Compound  Symmetry  Case  Functional  Remark  Static dielectric constant
rock salt barium telluride  Fm-3m, #225  ε_[111] = -4.5%, uniaxial  DFT (PBEsol)  -  12.8
half-Heusler TiCoSb  F-43m  +1.2% biaxial strain in the (111) plane  DFT (PBE)  -  32.4
InSb2S4I  C2/m, #12  -  r2SCAN+rVV10  -  50.0
In3Al2GaN6  P31m  -  DFT (PBEsol)  doubtful  11.5